First-principles data

[DFT (r2SCAN)] TaPd3Au4 (space group C2/m, no. 12): bulk resistivity times mean free path along the axis where the product is largest = 22.9 ×10⁻¹⁶ Ω m²
[r²SCAN+rVV10] Rb2MgZnBi2 (space group Ibam): energy above the convex hull = 23 meV/atom, cohesion energy = 2.18 eV per atom, mass density = 5.59 g cm⁻³, formation energy E_f calculated with spin–orbit coupling (SOC) = -0.450 eV per atom
[HSE06 with spin–orbit coupling] AgIn3P2Te2 (space group P-4m2, no. 115): thermoelectric power of the undoped crystal parallel to the a axis at 300 K = -544 μV K⁻¹, thermoelectric power of the undoped crystal parallel to the a axis at 600 K = -323 μV K⁻¹, thermoelectric power of the undoped crystal parallel to the a axis at 900 K = -201 μV K⁻¹, thermopower S (undoped, c direction, 300 K) = -884 μV K⁻¹, thermopower S (undoped, c direction, 600 K) = -513 μV K⁻¹, thermopower S (undoped, c direction, 900 K) = -372 μV K⁻¹
[DD-RSH-CAM] CdBeTe2 (space group I-42d), interstitial H: (-/+) defect level above the top of the valence band = 1.14 eV, (-/+) defect level below the bottom of the conduction band = 1.87 eV
[hybrid DFT (HSE06)] Li10SiP2Se12 (space group P42mc), -1% uniaxial strain along [100] (remark: doubtful): hole eff. mass (directional harmonic avg.) = 2.640 mₑ
[r²SCAN+U] Cs2KNpF6 (space group R-3m, no. 166): volume per atom = 22.8 Å^3/atom
[DFT-PBEsol] Na3Ba3PBi2 (space group P31m, no. 157), neutral bismuth vacancy (V_Bi), 27-atom cell (remark: doubtful: the moment doesn't fit the electron count, so bands are partly filled on this k-mesh): net spin magnetic moment per cell = 0.750 Bohr magnetons, largest on-site spin moment = 0.036 Bohr magnetons
[DFT (r2SCAN)] SrPt2Ga5 (space group Immm, no. 71): bulk modulus B = 85 GPa
[DFT (r2SCAN)] Rb4HIBr2 (space group P2/m) (remark: doubtful): hole eff. mass (directional harmonic avg.) = 6.712 mₑ
[DFT (r2SCAN)] MgTiN2 (space group Pnma): CBM effective mass = 0.73 mₑ
[RPA@r²SCAN] RbAgS (space group P-6m2, no. 187): heat of formation = -0.81 eV per atom
[hybrid DFT (HSE06)] wurtzite GaN (space group P63mc), Al on Ga's site next to interstitial F (remark: Al_Ga–F_i can rearrange into a lower defect): net spin magnetic moment m_s at defect charge +1 = 0 Bohr magnetons, net spin magnetic moment m_s at defect charge -1 = 0 Bohr magnetons
[DFT (r2SCAN)] BaNi3Si2 (space group P63/mmc, no. 194): shear modulus G = 38 GPa, modulus of elasticity = 102 GPa
[DFT (r2SCAN)] TiHg2Cd (space group P4/mmm, no. 123): L* value = 74, CIELAB a* = 2, CIELAB b* = -4, CIELAB chroma C* = 4
[r²SCAN+U+rVV10] CaAgMoCl6 (space group P-31c, no. 163): Mo-site V_zz = -0.27 ×10²¹ V/m², EFG asymmetry parameter η at the Mo site = 0.00, unsigned quadrupole coupling constant (QCC) of Mo = 0.142 MHz, highest Mo NQR frequency = 0.042 MHz, Cl-site V_zz = 11.1 ×10²¹ V/m², EFG asymmetry parameter η at the Cl site = 0.68
[r²SCAN+rVV10] C10H16Cl3N5Os (space group C2/c, no. 15): occupation n_5d per Os atom = 5.6, occupied Os 5d band centre relative to the VBM = -4.10 eV, occupation n_2p per C atom = 2.8, occupied C 2p band centre relative to the VBM = -4.84 eV, occupation n_2p per N atom = 3.3, occupied N 2p band centre relative to the VBM = -5.46 eV
[r²SCAN+U] KPuO3Cl (space group Cmcm): saturation magnetization = 0.19 T
[DFT (r2SCAN)] BaWCu2 (space group Pmma, no. 51): mass density = 8.13 g cm⁻³, energy relative to competing phases = 80 meV/atom, cohesion energy = 4.39 eV per atom, electronic density of states at the Fermi level N(E_F) = 0.48 per eV per atom
[DFT (r2SCAN)] Ba2NiC2 (space group P-3m1, no. 164): Drude plasma frequency = 3.25 eV, rms electron group velocity at E_F = 4.52 ×10⁵ m/s, product of resistivity and mean free path = 22.0 ×10⁻¹⁶ Ω m², lowest Drude plasma frequency = 1.95 eV, ħω_p (max) = 4.92 eV, resistivity scaling figure of merit ρλ for the best axis = 10.2 ×10⁻¹⁶ Ω m²
[DFT (r2SCAN)] SrNpVO6 (space group P312, no. 149), 237Np Mössbauer spectrum: Np isomer shift relative to NpAl2 = -58 mm/s
[r²SCAN, over all directions] AgBiO2 (space group P21/m): CBM effective mass = 0.50 mₑ
[DFT (r2SCAN)] WRhIr2 (space group Ama2, no. 40): calculated band gap = 0.00 eV
[r²SCAN+rVV10] InPSe3S (space group P1), at 300 K: frequency below which phonons contribute 50% of κ_L = 31 cm-1, frequency below which phonons contribute 90% of κ_L = 56 cm-1
[DFT (r2SCAN)] KGd2AgS4 (space group Cmcm): electron effective mass m_e* along the a direction = 0.45 mₑ, b-axis electron effective mass = 1.3 mₑ, electron effective mass along c = 23 mₑ
[DFT (r2SCAN)] La2Ir12P7 (space group P-6, no. 174): lanthanum 5d density of states at the Fermi energy per eV per lanthanum atom = 0.34, lanthanum 4f density of states at the Fermi energy per eV per lanthanum atom = 0.058, iridium 5d density of states at the Fermi energy per eV per iridium atom = 0.67, phosphorus 3p density of states at the Fermi energy per eV per phosphorus atom = 0.22
[DFT (r2SCAN)] Pr2O2S (space group P-3m1), at 600 K: a-axis lattice thermal conductivity of a single 100 nm grain = 5.1 W m-1 K-1, κ_L ∥ b (within one 100 nm grain) = 5.1 W m-1 K-1, intragrain lattice thermal conductivity along c for a grain size of 100 nm = 2.9 W m-1 K-1
[HSE06+D3(BJ)] HfZr2S2Se4 (space group P3m1, no. 156): calculated band gap = 0.80 eV
[DFT (r2SCAN)] Na6CdO4 (space group P42/nmc), at 300 K: 3rd-order/2nd-order force ratio in percent for thermal displacements with classical statistics = 25, four-phonon percentage of the total scattering rate of heat-carrying phonons = 6, coherences' conductivity κ_C as a percentage of total lattice thermal conductivity = 13
[r²SCAN+U+rVV10] Rb3MnCl5 (space group I4/mcm, no. 140): Néel temperature = 1.6 K, mean-field estimate of the ordering temperature = 2.2 K, Weiss temperature θ_W = -2.2 K, energy span of the magnon dispersion = 0.22 meV, maximum magnon velocity = 0.13 km s⁻¹
[hybrid DFT (HSE06)] La2Ta3O8S2 (space group Pnnm, no. 58): calculated E_g^dir = 1.84 eV, calculated E_g (with SOC) = 1.81 eV, calculated lowest direct bandgap including spin-orbit interaction = 1.83 eV
[r²SCAN+rVV10] ordered Rb0.5Li0.5CeSe2 (space group Cmcm, no. 63): average QTAIM charge of Rb = 0.81 e, average QTAIM charge of Li = 0.87 e, average QTAIM charge of Ce = 1.81 e, average QTAIM charge of Se = -1.32 e
[DFT (r2SCAN)] Co2AlSi (space group Fm-3m, no. 225): d ln M/d ln V = 1.08, bulk modulus of elasticity = 220 GPa